Simulation summary

Formula & Symmetry & Functional & Volume-normalised absorption cross-section of a small spherical particle in water over 400–700 nm [μm²/μm³] & Volume-normalised absorption cross-section of a small spherical particle in water over 700–1350 nm [μm²/μm³] \\
\hline
Fe4CoRh3 & P4/mmm & r²SCAN & 9.7 & 5.4 \\
Mn$_{4}$ZnC$_{2}$P & P-6m2 & r²SCAN & 12 & 3.1 \\